Simulation summary

formula & symmetry & method & isochoric specific heat at 298 K [J/(g K)] \\
\hline
Gd2Si2O7 & P21/c & r2SCAN & 0.395 \\
YFeO4 & I41/amd & r2SCAN+U & 0.552 \\
C1 S3 Tl2 & No. 15 & r2SCAN+rVV10 & 0.245 \\
H4 K2 Zn1 & No. 62 & r2SCAN & 0.754 \\
F6 Pd1 Sr1 Zn1 & No. 149 & r2SCAN & 0.532 \\
O4 Pd1 Se1 & No. 15 & r2SCAN & 0.437 \\
Br1 Tl1 & No. 63 & r2SCAN+rVV10 & 0.174 \\
As4 Cd2 Si1 Sn1 & No. 82 & r2SCAN+rVV10 & 0.277 \\